{"formula": "Mg5In", "sg": "Amm2", "xc": "r²SCAN", "unit cell volume [Å³]": 271.2, "number of formula units Z": 2}
{"formula": "hexagonal HfSSe", "sg": "P6_3mc", "xc": "PBE+D3(BJ)", "volume of the conventional unit cell (6 atoms) [Å³]": 136.4}
{"formula": "tetragonal Mn3Fe2Ni", "sg": "I4/mmm", "xc": "GGA-PBEsol", "volume of the unit cell (Z = 4) [Å³]": 264.5, "volume per atom [Å³]": 11.02}
{"formula": "tetragonal Cd5Li4", "sg": "I4/mmm", "xc": "r²SCAN", "unit-cell volume [Å³]": 347.1, "number of atoms in the cell": 18, "volume per atom [Å³]": 19.29}
{"formula": "Rb4Ac3PuTe8", "sg": "R-3m", "xc": "r2SCAN+rVV10", "conventional cell volume (hexagonal axes) [Å³]": 2011, "number of atoms in the cell": 48}
{"formula": "C54 RuAl2", "xc": "HSE", "unit cell volume (Z = 8) [Å³]": 327.0}
{"formula": "triclinic K4Na5Rh2O9", "sg": "P-1", "xc": "r²SCAN", "cell volume (Z = 1) [Å³]": 301.2, "volume per atom [Å³]": 15.06}
{"formula": "2H delafossite CuInO2", "xc": "PET-OMAD-S (machine-learned potential)", "volume of the conventional unit cell (Z = 2) [Å³]": 109.2, "volume per atom [Å³]": 13.66}
{"formula": "tetragonal HfZrPd12In2", "sg": "I4/mmm", "xc": "r²SCAN", "volume of the unit cell (32 atoms) [Å³]": 510.2, "volume per atom [Å³]": 15.94}
{"formula": "tetragonal BaSi2", "sg": "I4_1/amd", "xc": "r2SCAN+rVV10", "unit-cell volume (Z = 4) [Å³]": 305.8}
{"formula": "monoclinic Ca2V2O7", "sg": "C2/m", "xc": "r2SCAN+D3(BJ)", "unit cell volume [Å³]": 319.5, "number of atoms in the cell": 22}
{"formula": "triclinic Gd8Si4O19", "sg": "P1", "xc": "r²SCAN", "unit-cell volume [Å³]": 826.5, "number of atoms in the cell": 62}
{"formula": "rhombohedral Pb2MnWO6", "sg": "R3", "xc": "r2SCAN+U", "unit-cell volume (hexagonal axes, 30 atoms) [Å³]": 404.1}
{"formula": "triclinic BaAg2SnS3Se", "sg": "P1", "xc": "r²SCAN", "cell volume (Z = 1) [Å³]": 209.5, "volume per atom [Å³]": 26.19}
{"formula": "tetragonal MnCo4Ni4", "sg": "I4/mmm", "xc": "MEAM (force field)", "volume of the unit cell [Å³]": 200.6, "number of formula units Z": 2}
{"formula": "α-GaPO4", "sg": "P3_121", "xc": "PET-OMAD-S (machine-learned potential)", "unit-cell volume (18 atoms) [Å³]": 233.8}